Compound  Symmetry  Case  lab value  Method  Result
GaO₃Sc  P6₃cm  -  -  r²SCAN, harmonic  upper bound over lower bound of the lowest forbidden phonon frequency range (DFT-r2SCAN, 1 if there is none) 1; zero-point vibrational energy (ZPVE) from the r2SCAN meta-GGA 70.9 meV atom⁻¹; S_vib(298 K, r2SCAN) 81.0 J/(mol K)
CaN₂Ta  R3̄m  -  -  r²SCAN, harmonic  upper bound over lower bound of the lowest forbidden phonon frequency range (DFT-r2SCAN, 1 if there is none) 1.12; zero-point vibrational energy (ZPVE) from the r2SCAN meta-GGA 62.5 meV atom⁻¹; S_vib(298 K, r2SCAN) 80.4 J/(mol K)
Be₂PoTe  Pna2₁  -  -  r²SCAN, harmonic  upper bound over lower bound of the lowest forbidden phonon frequency range (DFT-r2SCAN, 1 if there is none) 2.7; zero-point vibrational energy (ZPVE) from the r2SCAN meta-GGA 48.9 meV atom⁻¹; S_vib(298 K, r2SCAN) 114.8 J/(mol K)
BiO₆RuTi  P312  -  -  harmonic phonons (r²SCAN, with PBEsol+U's Born charges)  upper bound over lower bound of the lowest forbidden phonon frequency range (DFT-r2SCAN, 1 if there is none) 1.07; zero-point vibrational energy (ZPVE) from the r2SCAN meta-GGA 63.6 meV atom⁻¹; S_vib(298 K, r2SCAN) 189.9 J/(mol K); harmonic vibrational heat capacity at 298 K calculated with r2SCAN 174.6 J/(mol K)
RhSbSr  Pnma  -  -  r²SCAN+rVV10, harmonic  upper bound over lower bound of the lowest forbidden phonon frequency range (DFT-r2SCAN, 1 if there is none) 1; zero-point vibrational energy (ZPVE) from the r2SCAN meta-GGA 22.2 meV atom⁻¹; S_vib(298 K, r2SCAN) 121.8 J/(mol K)
CaZn₅  P6/mmm  -  -  r²SCAN, harmonic  upper bound over lower bound of the lowest forbidden phonon frequency range (DFT-r2SCAN, 1 if there is none) 1; zero-point vibrational energy (ZPVE) from the r2SCAN meta-GGA 25.7 meV atom⁻¹; S_vib(298 K, r2SCAN) 225.0 J/(mol K)
Ba2Ge4Te3Se7  R32  -  -  r²SCAN+rVV10, harmonic  upper bound over lower bound of the lowest forbidden phonon frequency range (DFT-r2SCAN, 1 if there is none) 1.05; zero-point vibrational energy (ZPVE) from the r2SCAN meta-GGA 24.1 meV atom⁻¹; S_vib(298 K, r2SCAN) 706 J/(mol K)
BCaO₄Sc  Pnma  -  -  r²SCAN, harmonic  upper bound over lower bound of the lowest forbidden phonon frequency range (DFT-r2SCAN, 1 if there is none) 1.02; zero-point vibrational energy (ZPVE) from the r2SCAN meta-GGA 87.2 meV atom⁻¹; S_vib(298 K, r2SCAN) 112.7 J/(mol K)
LiMo₃N₄  R3m  -  -  r²SCAN, harmonic  upper bound over lower bound of the lowest forbidden phonon frequency range (DFT-r2SCAN, 1 if there is none) 1.02; zero-point vibrational energy (ZPVE) from the r2SCAN meta-GGA 75.8 meV atom⁻¹; S_vib(298 K, r2SCAN) 115.2 J/(mol K)
Cd11Zn4AlPTe15  Cm  element: P  -  r²SCAN, harmonic  upper bound over lower bound of the lowest forbidden phonon frequency range (DFT-r2SCAN, 1 if there is none) 1.55; zero-point vibrational energy (ZPVE) from the r2SCAN meta-GGA 21.5 meV atom⁻¹; S_vib(298 K, r2SCAN) 1430 J/(mol K); r2SCAN P-projected mean phonon frequency ⟨ω⟩ 286 1/cm; mean force constant of P (r2SCAN) 163 N/m; 1D u_rms(P) at 0 K (r2SCAN) 0.0527 Å
Os₃W  P6₃/mmc  -  -  r²SCAN, harmonic  upper bound over lower bound of the lowest forbidden phonon frequency range (DFT-r2SCAN, 1 if there is none) 1; zero-point vibrational energy (ZPVE) from the r2SCAN meta-GGA 28.7 meV atom⁻¹; S_vib(298 K, r2SCAN) 134.0 J/(mol K)
gamma′-Ni₃Ti  -  element: Ni  Ni3Ti (P63/mmc): standard entropy = 104.6 J/(mol K) (298 K)  r²SCAN, harmonic  upper bound over lower bound of the lowest forbidden phonon frequency range (DFT-r2SCAN, 1 if there is none) 1; zero-point vibrational energy (ZPVE) from the r2SCAN meta-GGA 39.4 meV atom⁻¹; S_vib(298 K, r2SCAN) 105.6 J/(mol K); r2SCAN Ni-projected mean phonon frequency ⟨ω⟩ 206 1/cm; mean force constant of Ni (r2SCAN) 155 N/m; 1D u_rms(Ni) at 0 K (r2SCAN) 0.0389 Å